Compound	Space group	System	Theory	Remark	Result	measured
Zn2MnAl3S8	R-3m, no. 166	-	r2SCAN	-	ρ_calc 3.44 g/cm³	-
HfAs2	Pnma	-	r²SCAN+SOC	The undoped crystal's own electrons and holes change the coefficient by 10 μV/K or more up to 10²⁰ per cm³ at 300 K, up to 10²⁰ at 600 K and up to 10²¹ at 900 K, and the second set's often at heavier doping and lower temperature too. Those values, of which some even have their sign reversed, hang on the overlap, and on giving electrons and holes the same relaxation time. r2SCAN can close a real gap	thermopower S (undoped, T = 300 K) -13 uV/K; thermopower S (undoped, T = 600 K) -12 uV/K; thermopower S (undoped, T = 900 K) -10 uV/K	-
La2NCl3(0 1 0) surface	Ibam, no. 72	Cl termination above La, from the bulk band edges	r2SCAN	-	surface electron affinity χ 2.7 eV	-
NaCaCrCl6	P-31c, no. 163	-	r²SCAN+U+rVV10	-	⟨q_Bader⟩(Na) 0.89 e; ⟨q_Bader⟩(Ca) 1.60 e; ⟨q_Bader⟩(Cr) 1.68 e; ⟨q_Bader⟩(Cl) -0.69 e	-
Mg2MnNi2	Immm	-	r2SCAN	-	unsigned quadrupole coupling constant (QCC) of Mn 58.1 MHz; highest pure quadrupole resonance frequency of manganese 16.2 MHz; principal component of the electric field gradient at the nickel site 2.33 ×10²¹ V/m²; EFG asymmetry (Ni) 0.98; unsigned quadrupole coupling constant (QCC) of Ni 9.13 MHz; highest pure quadrupole resonance frequency of nickel 5.24 MHz	-
Ga2SiTe	I-42d, no. 122	temperature: 600, bands: hse06, carriers: holes, doping: 19	strained cells' stresses (r²SCAN+rVV10)	-	longitudinal elastic stiffness given to AMSET 107 GPa	-
CoGaGe2	Cmcm, no. 63	-	r2SCAN	-	average interband contribution to Im(ε) in the 800–2500 nm range 31	-
Ti3VAl2	Cmmm	-	r2SCAN	-	slope of ln(magnetic moment) vs. ln(volume) 4.06; inverse volume compressibility 122 GPa	-
AgPtGaO4(1 0 1) surface	Imma, no. 74	half a plane of Ga termination above Ag, from the bulk band edges	r2SCAN	-	VBM depth below vacuum 5.5 eV	-
Pb2Lu2ZnW2O12	R-3, no. 148	-	HSE06+BSE	doubtful	EB of the lowest-lying direct exciton 0.370 eV; refractive index at 589 nm including excitonic effects 2.514	-
NbV2W3Mo6	Cmmm	-	r2SCAN	-	4d-projected local density of states at the Fermi level per eV per niobium atom 0.30; 3d-projected local density of states at the Fermi level per eV per vanadium atom 0.51; 5d-projected local density of states at the Fermi level per eV per tungsten atom 0.27; 4d-projected local density of states at the Fermi level per eV per molybdenum atom 0.33	-
Pr2(CN2)NBr	Cmmm, no. 65	-	r2SCAN	-	heat of formation -1.4 eV/atom	-
CoNiAgIr	Pmm2, no. 25	-0.5% [010] uniaxial strain	PBEsol	-	frequency of the lowest Γ-point optical mode (negative values denote imaginary frequencies) 102.0 1/cm	-
NiRe2O8·4H2O	P-1	-	r²SCAN+U+rVV10 shifted to the HSE06 gap	-	long-wavelength refractive index 1.81; electronic dielectric constant 3.28; 589 nm refractive index 1.85; static electronic birefringence 0.047; Δn(589 nm) 0.052; Vd 31	-
HfFe3Co8Ga4	R-3m, no. 166	-	r2SCAN	-	magnetization 1.01 T; spin polarization P at the Fermi energy 28 %	-
Ba4GaTaO8	Cmmm, no. 65	absolute temperature 300 K	r2SCAN	-	median phonon mean free path for heat conduction 32 nm; median speed of heat-carrying phonons 2.4 km/s; τ_median of heat-conducting phonons 12 ps	-
K2TlPaS4	P2/m, no. 10	-	r²SCAN+rVV10	-	electron effective mass me* along the b direction 3.6 m_e	-
wurtzite ZnSe	P63mc, no. 186	Ru_Zn center, 1 of 18 replaced	r2SCAN	-	cell length a 3.993 angstrom; lattice parameter c 6.602 angstrom; mean dopant–neighbour distance over the 4 closest atoms 2.467 angstrom; relative variation of the volume per atom 0.153 %	-
Mg2Ga2TeS4	P-3m1, no. 164	-	Boltzmann equation in r²SCAN+rVV10	without scattering by electrons; metallic, and in good metals electrons carry most of the heat; the lattice part leaves out scattering by electrons, so may be too high	highest-to-lowest directional ratio of lattice thermal conductivity κl at 300 K obtained by solving the BTE with r2SCAN force constants 7.38; lowest directional κL at 300 K (r2SCAN, phonon BTE) 1.10 W m⁻¹ K⁻¹; directionally averaged κL at 300 K (r2SCAN, with vdW corrections for layers and chains) 5.76 W m⁻¹ K⁻¹	-
RbNaS2	P-62m	-	HSE06	-	computed smallest valence-to-conduction band separation at the same k-point 2.54 eV; computed Eg^SOC 2.28 eV	-
Zr2GeTe	P63/mmc, no. 194	-	r2SCAN	-	heat of formation -0.8 eV/atom	-
CoCuSn2(11-20) surface	P-6m2, no. 187	4.0 Å slab	PBEsol	-	γ_surf 1.2 J m-2	-
orthorhombic BaI2	-	-	revTPSS	-	heat of formation -1.9 eV/atom	formation enthalpy = -602 kJ/mol, or -2.08 eV/atom (298 K)
La2SiO5	P21/c, no. 14	-	r2SCAN	-	vibrational Helmholtz energy A_vib at 50 K 70 meV per atom; vibrational Helmholtz energy A_vib at 100 K 68 meV per atom; vibrational Helmholtz energy A_vib at 200 K 58 meV per atom; vibrational Helmholtz energy A_vib at 298 K 40 meV per atom; vibrational Helmholtz energy A_vib at 600 K -50 meV per atom; vibrational Helmholtz energy A_vib at 1000 K -224 meV per atom	-
MgGa2Se2S2	R-3m, no. 166	holes	HSE06+SOC	-	S (900 K, doping 1e+18 cm⁻³) 776 uV/K; S (900 K, doping 1e+19 cm⁻³) 578 uV/K; S (900 K, doping 1e+20 cm⁻³) 380 uV/K; S (900 K, doping 1e+21 cm⁻³) 186 uV/K	-
SnSO4(0 0 1) surface	P-1, no. 2	O termination above Sn, from the bulk band edges	r²SCAN+rVV10	-	VBM depth below vacuum 5.8 eV	-
Li3SrMnN3	R-3, no. 148	absolute temperature 600 K	r2SCAN	-	phonon frequency below which 50% of the heat is carried 68 1/cm; phonon frequency below which 90% of the heat is carried 198 1/cm	-
Rb4OsN3	P-1	-	r²SCAN+rVV10	-	V/N 24 A^3/atom	-
ZnCrVO4	Imma	-	r²SCAN+U	-	chromium site moment 2.43 Bohr magnetons; vanadium site moment -1.51 Bohr magnetons	-
Na2RuCl6	P21/c, no. 14	-	r²SCAN shifted to the HSE06 gap	-	long-wavelength refractive index 2.00; electronic dielectric constant 4.01; 589 nm refractive index 1.87; static electronic birefringence 0.028; Δn(589 nm) 0.403; lowest photon energy with direct absorption coefficient α_dir ≥ 1 μm⁻¹ 1.92 eV	-
Fe6RhPt	P4/mmm, no. 123	-	r2SCAN	-	real part of the dielectric function at 633 nm -4.4; absorptive part ε2 of the complex permittivity for 633 nm light 21	-
Ni3Sn-type Mg0.75Cd0.25	-	-	vdW-DF2	-	heat of formation 0.0 eV/atom	formation enthalpy = -22.6 kJ/mol for Mg3Cd (DO19)